DFT results

- Mn5B3 in I4/mcm: r²SCAN isochoric molar heat capacity at 50 K 9.6 J/(mol K), isochoric molar heat capacity at 100 K 51.2 J/(mol K), isochoric molar heat capacity at 200 K 118.4 J/(mol K), isochoric molar heat capacity at 298 K 152.0 J/(mol K), isochoric molar heat capacity at 600 K 184.8 J/(mol K), isochoric molar heat capacity at 1000 K 194.4 J/(mol K)
- MoZn6 in Fm-3m: r²SCAN isochoric molar heat capacity at 50 K 56.7 J/(mol K), isochoric molar heat capacity at 100 K 120.4 J/(mol K), isochoric molar heat capacity at 200 K 157.5 J/(mol K), isochoric molar heat capacity at 298 K 166.6 J/(mol K), isochoric molar heat capacity at 600 K 172.9 J/(mol K), isochoric molar heat capacity at 1000 K 173.6 J/(mol K)
- NH4V(NH3)O(PO4) in P21: r²SCAN+U+rVV10 isochoric molar heat capacity at 50 K 26 J/(mol K), isochoric molar heat capacity at 100 K 74 J/(mol K), isochoric molar heat capacity at 200 K 147 J/(mol K), isochoric molar heat capacity at 298 K 190 J/(mol K), isochoric molar heat capacity at 600 K 267 J/(mol K), isochoric molar heat capacity at 1000 K 317 J/(mol K)
- C2H5CdN3O5S in P-1: r²SCAN+rVV10 isochoric molar heat capacity at 50 K 53 J/(mol K), isochoric molar heat capacity at 100 K 104 J/(mol K), isochoric molar heat capacity at 200 K 158 J/(mol K), isochoric molar heat capacity at 298 K 204 J/(mol K), isochoric molar heat capacity at 600 K 298 J/(mol K), isochoric molar heat capacity at 1000 K 352 J/(mol K)
- BaO in P63/mmc: r²SCAN isochoric molar heat capacity at 50 K 16.4 J/(mol K), isochoric molar heat capacity at 100 K 32.2 J/(mol K), isochoric molar heat capacity at 200 K 43.4 J/(mol K), isochoric molar heat capacity at 298 K 46.8 J/(mol K), isochoric molar heat capacity at 600 K 49.0 J/(mol K), isochoric molar heat capacity at 1000 K 49.6 J/(mol K) [lab value: BaO (Fm-3m): heat capacity = 47.78 J/(mol K)]
- AgMg2InSe4 in Cm: r²SCAN+rVV10 isochoric molar heat capacity at 50 K 75.2 J/(mol K), isochoric molar heat capacity at 100 K 132.0 J/(mol K), isochoric molar heat capacity at 200 K 175.2 J/(mol K), isochoric molar heat capacity at 298 K 188.0 J/(mol K), isochoric molar heat capacity at 600 K 196.8 J/(mol K), isochoric molar heat capacity at 1000 K 198.4 J/(mol K)
- Cs2SeBr4 in I4/mmm: r²SCAN+rVV10 isochoric molar heat capacity at 50 K 111.3 J/(mol K), isochoric molar heat capacity at 100 K 151.2 J/(mol K), isochoric molar heat capacity at 200 K 168.0 J/(mol K), isochoric molar heat capacity at 298 K 171.5 J/(mol K), isochoric molar heat capacity at 600 K 173.6 J/(mol K), isochoric molar heat capacity at 1000 K 174.3 J/(mol K)
- Ba2SiS4 in Pnma: r²SCAN+rVV10 isochoric molar heat capacity at 50 K 59.5 J/(mol K), isochoric molar heat capacity at 100 K 103.6 J/(mol K), isochoric molar heat capacity at 200 K 140.7 J/(mol K), isochoric molar heat capacity at 298 K 156.1 J/(mol K), isochoric molar heat capacity at 600 K 169.4 J/(mol K), isochoric molar heat capacity at 1000 K 172.9 J/(mol K)
- Sr2CaSe3 in P-3m1: r²SCAN+rVV10 isochoric molar heat capacity at 50 K 56.4 J/(mol K), isochoric molar heat capacity at 100 K 111.0 J/(mol K), isochoric molar heat capacity at 200 K 138.0 J/(mol K), isochoric molar heat capacity at 298 K 144.6 J/(mol K), isochoric molar heat capacity at 600 K 148.2 J/(mol K), isochoric molar heat capacity at 1000 K 149.4 J/(mol K)
- Sc3Co2Si3 in Cmcm: r²SCAN isochoric molar heat capacity at 50 K 23.2 J/(mol K), isochoric molar heat capacity at 100 K 85.6 J/(mol K), isochoric molar heat capacity at 200 K 152.8 J/(mol K), isochoric molar heat capacity at 298 K 176.0 J/(mol K), isochoric molar heat capacity at 600 K 192.8 J/(mol K), isochoric molar heat capacity at 1000 K 197.6 J/(mol K)
- Ba3NiTa2O9 in P-3m1: r²SCAN+U isochoric molar heat capacity at 50 K 61 J/(mol K), isochoric molar heat capacity at 100 K 152 J/(mol K), isochoric molar heat capacity at 200 K 255 J/(mol K), isochoric molar heat capacity at 298 K 304 J/(mol K), isochoric molar heat capacity at 600 K 352 J/(mol K), isochoric molar heat capacity at 1000 K 366 J/(mol K)
- CaHf4(PO4)6 in R-3: r²SCAN isochoric molar heat capacity at 50 K 108 J/(mol K), isochoric molar heat capacity at 100 K 256 J/(mol K), isochoric molar heat capacity at 200 K 452 J/(mol K), isochoric molar heat capacity at 298 K 574 J/(mol K), isochoric molar heat capacity at 600 K 752 J/(mol K), isochoric molar heat capacity at 1000 K 822 J/(mol K)